Calculations on orthorhombic SnSi2 (space group No. 44) with BLYP yield a volume of the conventional unit cell (12 atoms) of 324.6 Å³ and a volume per atom of 27.05 Å³.
Calculations on orthorhombic rubidium germanium tribromide (space group No. 40) with r2SCAN+rVV10 yield a volume of the conventional unit cell of 694.2 Å³ and a number of atoms in the cell of 20.